First-principles data

At the DFT (r2SCAN) level, ZrFeCo (Imma) shows a magnetic moment of 2.80 μB per formula unit.

At the DFT (r2SCAN) level, TiIr3O8 (P2) shows a magnetic moment of 0.00 μB/formula unit.

At the r2SCAN+rVV10 level, CrIrSb4C6O6F26 (P1) (remark: the magnetic order is undecided) shows a magnetic moment of 3.00 μB per formula unit.

At the DFT (r2SCAN) level, Au2Al2Sn (P-3m1) shows a magnetic moment of 0.00 μB/formula unit.